Simulation summary

When As1 Ca1 Cu1 (P6̄m2, #187) is calculated with PBEsol, the lattice constant a is 4.077 Å, the lattice constant c is 4.096 Å, the density is 5.028 g/cm³ and the mean distance to the nearest neighbour is 2.609 Å.

We ran PET-OMAD-S (machine-learned potential) on Cu2ZnSiSe2Te2 (Fmm2) (+2% uniaxial strain along [001]) and found that its lowest optical phonon at the zone centre (negative if imaginary) is 56.70 cm⁻¹.